[r2SCAN] Sr2MgPd2 (space group Fdd2): interband ε2 (0.5 eV) = 75, interband ε2 (0.75 eV) = 52, interband ε2 (1 eV) = 38, interband ε2 (1.25 eV) = 24, interband ε2 (1.5 eV) = 15, interband ε2 (2 eV) = 8.6
[HSE06 with spin–orbit coupling] WLa3N5 (space group I4/mcm, #140), p-type transport: Seebeck coefficient at 300 K (doping 1e+18 per cm³) = 653 μV/K, Seebeck coefficient at 300 K (doping 1e+19 per cm³) = 455 μV/K, Seebeck coefficient at 300 K (doping 1e+20 per cm³) = 266 μV/K, Seebeck coefficient at 300 K (doping 1e+21 per cm³) = 99 μV/K
[r2SCAN] Au5Ir4 (space group I4/mmm, #139): density of states within about 0.2 eV of the Fermi level = 0.744 states/eV per atom
[r2SCAN] YSi (yttrium monosilicide) (space group Pnma, #62): calculated band gap = 0.00 eV; vs lab value: YSi (Cmcm): band gap = 0 eV (metallic, no gap)
[r2SCAN] Pd2MgCa2 (space group Immm, #71): volume = 22.6 Å³/atom
[r2SCAN] IrZrSc2 (space group Pnma, #62): states at Fermi level with spin-orbit coupling = 1.05 per eV per atom, cohesive energy with spin-orbit coupling = 5.59 eV/atom
[r2SCAN] YNi5B2 (space group Immm): mean Bader charge (Y) = 1.74 e, mean Bader charge (Ni) = -0.18 e, mean Bader charge (B) = -0.43 e
[r2SCAN] Ba3Pt2Ag4 (space group C2/m): permittivity at 633 nm (ε1) = 0.97, permittivity at 633 nm (ε2) = 12
[MS-PBEl] Al2Se5 (space group I4/m, #87): energy of formation = -0.58 eV/atom
[r2SCAN] Pd12NbMg3 (space group P4/mmm, #123): mean Bader basin volume (Mg) = 5.4 Å³, mean Bader basin volume (Nb) = 12.5 Å³, mean Bader basin volume (Pd) = 17.9 Å³
[HSE06 with spin–orbit coupling] BaO2 (space group C2/c), electrons: highest power factor over relaxation time (with a coefficient of at least 100 microvolt per K, 600 K) = 28 ×10¹⁰ W/(m K² s)
[r2SCAN] NbO2 (niobium dioxide) (space group Fm-3m, #225): density of states within about 0.2 eV of the Fermi level = 1.195 states/eV per atom, mean Fermi velocity = 1.821 10⁵ m/s, shear modulus (Hill average) = 71.75 GPa, Young's modulus (Hill average) = 198.7 GPa, energy relative to the I41/a structure = 251.4 meV/atom, Poisson's ratio (Hill average) = 0.384; vs lab value: NbO2 (tetragonal, I41/a): shear modulus = 97.19 GPa (296 K, Hill average from single-crystal constants, ultrasonic pulse), Poisson's ratio = 0.318 (298 K, Hill average from single-crystal constants, ultrasonic pulse)
[r2SCAN+rVV10] CuC3N2H4Cl3 (space group P-1, #2): net moment = 0.00 μB/atom
[HISS] GaHgZnV (space group Pmma, #51): calculated band gap = 0.00 eV
[r2SCAN+rVV10 with HSE06 band edges] Ca(100) deposited on La2O2S(01-11) (remark: this method failed a lab check: a barrier's change between two metals on one substrate): electron barrier = 0.546 eV, hole barrier = 3.54 eV
[r2SCAN] K4NpO10S2Cl (space group P2/c, #13): site moments (Np) = 1.56 μB